Calculated properties

Formula & Space group & Case & Method & Remark & Result & experimental value \\
\hline
K2SrI4 & #122 & - & r2SCAN+rVV10 & - & heat of formation -1.79 eV atom⁻¹ & - \\
Li2HgSI2 & #36 & - & r2SCAN+rVV10 & - & calculated Eg 3.38 eV & - \\
CaCAs2 & #166 & - & PET-OMat-S (machine-learned potential) & - & volume per atom 30.9 Å³/atom & - \\
W4Si8N16Se3 & #1 & - & HSE06 & - & calculated Eg 2.06 eV & - \\
Mo2S3Se & #11 & two-dimensional crystal, thickness of 2 layers & LDA & doubtful & CBM effective mass 0.63 m_e & - \\
CaLaSi4 & #191 & - & anisotropic Eliashberg theory in PBEsol & - & critical temperature within the anisotropic Migdal–Eliashberg formalism 3.5 K & - \\
ZrSeCl3 & #13 & - & r2SCAN+D4 & - & heat of formation -1.81 eV atom⁻¹ & - \\
Ga4AlPAs4 (100) & #119 & 4.0 Å thick film & PBEsol & - & surface formation energy 0.61 J/m² & - \\
alpha-MnTe (10-10) & #194 & 14.6 Å thick film & PET-OMat-S (machine-learned potential) & not the ground state & surface formation energy 0.38 J/m² & - \\
Y2Pt2SbAs & P-4m2 & - & PBE & - & magnetic moment per atom 0.00 μB/atom & - \\
Li6BiSb & #123 & superlattice with 1/1 periodicity & r2SCAN & - & hole effective mass mh* harmonically averaged over directions 0.265 m_e & - \\
CaTiSiO5 & #15 & - & r2SCAN, of the electrons alone, at long wavelengths & - & refr. index 2.028; optical anisotropy Δn 0.213 & refractive index = 1.9 (sphene (titanite), at 589 nm, least principal value); CaTiSiO5 (sphene): size of the birefringence = 0.12 (at 589 nm) \\